Simulation summary

Task: estimate the vdW-DF-cx result for Cs2Ca2PAs (space group I-4m2) (remark: doubtful: it includes the strain energy of another functional's geometry).
Answer: energy relative to the P4mm order -0.320 meV/atom

Task: estimate the r2SCAN with spin–orbit coupling result for free holes in caesium hexafluorohafnate (Cs2HfF6) (space group P-3m1) (remark: The holes are so heavy that they may hop rather than move in bands, which the calculation assumes).
Answer: Seebeck coefficient at 900 K (doping 1e+18 per cm³) 952 μV/K, Seebeck coefficient at 900 K (doping 1e+19 per cm³) 754 μV/K, Seebeck coefficient at 900 K (doping 1e+20 per cm³) 555 μV/K and Seebeck coefficient at 900 K (doping 1e+21 per cm³) 357 μV/K

Task: estimate the r²SCAN result for SmTiGe (space group I4/mmm).
Answer: reflectance (450 nm) 39 %, reflectance (550 nm) 48 %, reflectance (633 nm) 49 % and reflectance (650 nm) 49 %

Q: What does r²SCAN give for the (100) surface of K3NpO4(OH)2·2H2O (space group P21/c) (ending in H over O and K)?
A: The outer atoms move out from slab middle (H) is 0.09 Å.

Q: What does PBEsol give for Ni2AuIn (space group P4/mmm)?
A: The density of states within about 0.2 eV of the Fermi level is 0.327 states/eV per atom, the shear modulus (Hill average) is 67.56 GPa, the Young's modulus (Hill average) is 179.1 GPa, the elastic constant C11 is 252.0 GPa, the elastic constant C12 is 118.2 GPa and the elastic constant C13 is 146.6 GPa.

Task: estimate the r²SCAN result for Sr3Ga2Ge3 (space group Cmcm).
Answer: states at the Fermi level per eV per atom of its element (Sr 4d) 0.19, states at the Fermi level per eV per atom of its element (Ga 4s) 0.037, states at the Fermi level per eV per atom of its element (Ga 4p) 0.092, states at the Fermi level per eV per atom of its element (Ge 4s) 0.021 and states at the Fermi level per eV per atom of its element (Ge 4p) 0.19

Q: What does PBEsol give for zinc diarsenide (ZnAs2) (space group Pna2_1)?
A: The mean electron mass is 0.46 electron masses.
As measured, ZnAs2 (monoclinic, P21/c) has an electron mass of 0.35 m_e.

Task: estimate the r2SCANh result for Sn4SO7 (space group R3) ([0001]–[1-100] shear strain: +1.5%).
Answer: calculated smallest direct gap 1.677 eV